DFT results

Ba2AgGe2Si (Fmmm, orthorhombic) / r2SCAN / ΔE_hull: 5 meV/atom / cohesive energy: 3.81 eV/atom / DOS at EF: 0.15 per eV per atom / Sommerfeld parameter γ from the bare DOS at EF: 2.10 mJ/(mol K²) / mass per unit volume: 5.57 g/cm^3
Co71Hf20Zr9 glass (at.%) / r2SCAN (remark: a learned potential made the glass) / vibrational contribution to the entropy at room temperature: 4.10 k_B per atom / zero point energy EZP: 30.8 meV/atom